First-principles data

PBEsol+DMFT predicts that RuOCl$_{2}$ in No. 71 (at 2 GPa) has a largest lasting moment of a d shell in the paramagnet of 0.071 μB, a largest instantaneous moment of a d shell of 1.507 μB and a mass enhancement of the quasiparticles of 1.183.

r²SCAN predicts that Zr2Ta3W in R-3m has an electrons per atom (filled shells, Zr 4d) of 3.0, a band centre from the Fermi level (filled shells, Zr 4d) of -1.13 eV, an electrons per atom (filled shells, Ta 5d) of 4.0, a band centre from the Fermi level (filled shells, Ta 5d) of -1.56 eV, an electrons per atom (filled shells, W 5d) of 5.1 and a band centre from the Fermi level (filled shells, W 5d) of -1.68 eV.

r²SCAN predicts that SrLaIn2 in P4/mmm has a formation energy of -0.6 eV per atom.

HSE06 gives CdRb$_{2}$CsF$_{5}$ in No. 71 a calculated band gap of 6.3 eV.